{"compound": "InPd2Zr3", "space_group": "P4/mmm", "method": "MACE-MPA-0 (machine-learned potential)", "cell volume V [Å³]": 118.4, "number of formula units Z": 1}
{"compound": "CaCu2As2", "space_group": "P4/nmm", "method": "SevenNet-0 (machine-learned potential)", "cell volume V [Å³]": 179.6, "number of atoms in the cell": 10}
{"compound": "Co8NbTa3", "space_group": "Imm2", "method": "r2SCAN", "remark": "doubtful", "cell volume V [Å³]": 618.3, "number of formula units Z": 4}
{"compound": "SbNOF6", "space_group": "P1", "method": "r²SCAN+rVV10", "cell volume V (Z = 1) [Å³]": 116.9}
{"compound": "ZnCa3N", "space_group": "Pm-3m", "method": "HSE12s", "cell volume V (5 atoms) [Å³]": 117.3}
{"compound": "Bi2IBr", "space_group": "C2/m", "method": "HSEsol", "cell volume V [Å³]": 590.1, "number of formula units Z": 4}
{"compound": "CsIF2", "space_group": "P63/mmc", "method": "HSE06", "cell volume V (8 atoms) [Å³]": 274.3, "volume per atom [Å³]": 34.28}
{"compound": "CuNbHf", "space_group": "P4/nmm", "method": "PBEsol", "cell volume V (Z = 2) [Å³]": 100.3, "volume per atom [Å³]": 16.71}
{"compound": "Cu2ZnGeTe4", "space_group": "I-42m", "method": "r2SCAN", "cell volume V [Å³]": 435.1, "number of formula units Z": 2, "volume per atom [Å³]": 27.20}
{"compound": "ErAlB2O6", "space_group": "R-3", "method": "SevenNet-0 (machine-learned potential)", "cell volume V (hexagonal axes, 30 atoms) [Å³]": 294.1}
{"compound": "Ni2PdPtGe4", "space_group": "Pm", "method": "SevenNet-0 (machine-learned potential)", "cell volume V [Å³]": 120.9, "number of formula units Z": 1}
{"compound": "SnAl4Sb2Te", "space_group": "I-42m", "method": "HSE06+D3", "cell volume V [Å³]": 456.6, "number of formula units Z": 2}